Simulation summary

## anglesite (lead sulphate)
r2SCAN results
remark: has imaginary modes
ε$_{∞}$: 3.52
refractive index n: 1.88
Δn: 0.019
normal-incidence reflectivity from ε$_{∞}$: 0.093
α$_{e}$: 8.71 Å³ per formula unit
highest LO frequency of the IR-active modes: 1223 1/cm
observed: refractive index = 1.88 (anglesite, at 589 nm, birefringent), size of the birefringence = 0.017 (anglesite, single crystal, at 589 nm, natural gem crystal)

## monoclinic PrHF$_{10}$B$_{2}$ (P2$_{1}$/m)
r2SCAN results
ε$_{∞}$: 1.98
ionic dielectric constant: 3.43
refractive index n: 1.41
Δn: 0.008
normal-incidence reflectivity from ε$_{∞}$: 0.029
α$_{e}$: 10.1 Å³ per formula unit

## trigonal molybdenum sulfoselenide (P$\bar{3}$m1)
r2SCAN and r2SCAN+rVV10 results
ε$_{∞}$: 12.4
ionic dielectric constant: 0.23
refractive index n: 3.52
Δn: 1.433
normal-incidence reflectivity from ε$_{∞}$: 0.311
α$_{e}$: 11.0 Å³ per formula unit

## monoclinic SrZrAs$_{2}$O$_{8}$ (C2/m)
r2SCAN results
remark: has imaginary modes
ε$_{∞}$: 3.12
refractive index n: 1.77
Δn: 0.026
normal-incidence reflectivity from ε$_{∞}$: 0.077
α$_{e}$: 17.8 Å³ per formula unit
highest LO frequency of the IR-active modes: 951 1/cm

## Sr2PN3 (Cmce)
r2SCAN results
ε$_{∞}$: 4.76
ionic dielectric constant: 10.3
refractive index n: 2.18
Δn: 0.047
normal-incidence reflectivity from ε$_{∞}$: 0.138
α$_{e}$: 11.5 Å³ per formula unit

## orthorhombic V$_{4}$CaO$_{10}$ (Pmm2)
r2SCAN+U and HSE06 results
ε$_{∞}$: 4.02
ionic dielectric constant: 8.05
refractive index n: 2.01
Δn: 0.268
normal-incidence reflectivity from ε$_{∞}$: 0.112
α$_{e}$: 23.3 Å³ per formula unit

## monoclinic cesium indium diphosphate (P2$_{1}$/c)
HSE06 results
ε$_{∞}$: 2.56
refractive index n: 1.60
Δn: 0.005
normal-incidence reflectivity from ε$_{∞}$: 0.053
α$_{e}$: 13.8 Å³ per formula unit

## SrYbSi4N7 (P6_3mc, no. 186)
HSE06 results
ε$_{∞}$: 4.58
refractive index n: 2.14
Δn: 0.003
normal-incidence reflectivity from ε$_{∞}$: 0.132
α$_{e}$: 19.6 Å³ per formula unit

## monoclinic Ti$_{4}$Pb$_{2}$O$_{9}$F$_{2}$ (C2/m)
r2SCAN results
ε$_{∞}$: 5.43
ionic dielectric constant: 58.4
refractive index n: 2.33
Δn: 0.078
normal-incidence reflectivity from ε$_{∞}$: 0.160
α$_{e}$: 30.1 Å³ per formula unit

## monoclinic potassium neodymium tetraphosphate (P2$_{1}$)
HSE06 results
ε$_{∞}$: 2.50
refractive index n: 1.58
Δn: 0.016
normal-incidence reflectivity from ε$_{∞}$: 0.051
α$_{e}$: 19.7 Å³ per formula unit
observed: refractive index = 1.6 (monoclinic)

## orthorhombic InBiSe$_{3}$ (Cmc2$_{1}$)
r2SCAN and r2SCAN+rVV10 results
ε$_{∞}$: 10.3
ionic dielectric constant: 14.1
refractive index n: 3.21
Δn: 0.536
normal-incidence reflectivity from ε$_{∞}$: 0.275
α$_{e}$: 25.3 Å³ per formula unit

## tetragonal silver aluminum ditelluride (I$\bar{4}$2d)
HSE06 results
ε$_{∞}$: 7.20
refractive index n: 2.68
Δn: 0.027
normal-incidence reflectivity from ε$_{∞}$: 0.209
α$_{e}$: 19.5 Å³ per formula unit